formula & symmetry & case & theory & remark & result \\
\hline
InSe3 & P1 & T/K = 300 & r²SCAN+rVV10 & - & median group velocity of heat-carrying phonons along the direction of lowest thermal conductivity 1.0 km s⁻¹; median relaxation time of heat-carrying phonons along the lowest-κ direction 22 ps \\
MgGaS2Cl & P-3m1 & - & HSE06 & - & calculated electronic band gap 2.7 eV \\
MgCo3FeO8 & C2/m & - & r²SCAN+U & - & elastic stiffness constant C46 -5.4 GPa \\
BaSiTe3 & P-1 & - & r²SCAN+D4 & - & lowest zone-center optical phonon frequency (negative if imaginary) 25.68 cm⁻¹; mean clamped-ion dielectric constant 7.416; directionally averaged long-wavelength refractive index 2.723 \\
MoCo5 & P-62m & - & HSE06 & doubtful & mean atomic volume 12 Å³/atom \\
tetragonal ZrO2 & - & - & HSE06+BSE & - & binding energy of the lowest zero-momentum exciton 0.450 eV; first bright exciton energy E_X 5.365 eV \\
Sn2AsTe & R-3m & - & MACE-MPA-0 (machine-learned potential) & without LO-TO splitting & ω_max(Γ) 127 cm⁻¹ \\
MgGaAlTe3Se & P1 & - & r²SCAN+rVV10 shifted to the HSE06 gap & - & calculated E_onset − E_g 0.28 eV; lowest photon energy with direct absorption coefficient α_dir ≥ 10 μm⁻¹ 2.97 eV; 589 nm absorption coefficient due to k-conserving transitions 0.00 per μm; limiting efficiency of a 0.5-micrometre-thick solar cell based on the direct absorption spectrum 8.5 % \\
CaCuPtSi2 & I-4m2 & - & PBEsol & - & bulk modulus K 119 GPa \\
MgSnAsP & I212121 & - & r²SCAN & - & r2SCAN Boltzmann-transport lattice thermal conductivity κ_l along the best-conducting direction at 300 K 13.89 W/(m K); r2SCAN gain in phonon thermal conductivity at 300 K with all elements monoisotopic 3.2 % \\
CuCdPdO4 & Imma & - & r²SCAN+U & - & EFG V_zz (Cu) -14.6 ×10²¹ V/m²; electric field gradient asymmetry η at the copper nucleus 0.20; Cu quadrupolar coupling magnitude 77.8 MHz; highest-frequency Cu NQR line 39.1 MHz; EFG V_zz (Cd) -4.21 ×10²¹ V/m²; electric field gradient asymmetry η at the cadmium nucleus 0.55 \\
Cu2SiSe3 & Cmc21 & - & r²SCAN + spin-orbit coupling & The undoped crystal's own electrons and holes change the coefficient by 10 μV/K or more up to 10¹⁸ per cm³ at 900 K, and the second set's often at heavier doping and lower temperature too. Those values hang on the gap, and on giving electrons and holes the same relaxation time. r2SCAN usually makes a gap too narrow. HSE06 gives these bands a gap of 1.68 eV & intrinsic Seebeck coefficient at 600 K with DOS scattering -735 μV/K; intrinsic Seebeck coefficient at 900 K with DOS scattering -483 μV/K \\
Cr2NbVO8 & Pmmm & on the lattice of Ti2NbVO8 & LDA & - & total magnetic moment per atom 0.5 μ_B/atom \\
HfMn2Co3Sb3 & Imm2 & - & r²SCAN & - & largest atomic magnetic moment 3.79 Bohr magnetons; saturation magnetisation μ_0M_s 0.45 T; modulus of the electron spin polarization P(E_F) 80 %; E(lowest non-FM order) − E(FM) 51 meV per magnetic atom \\
Rb2IrNb3O12 & R-3m & - & r²SCAN & - & nearest-neighbour Ir–O distance 1.88 Å; nearest-neighbour Nb–O distance 1.96 Å; nearest-neighbour Rb–O distance 3.16 Å \\
ZnSiP & C2/m & - & r²SCAN & - & real part of the dielectric function at 633 nm 15; imaginary part of the dielectric function at 633 nm 2.3 \\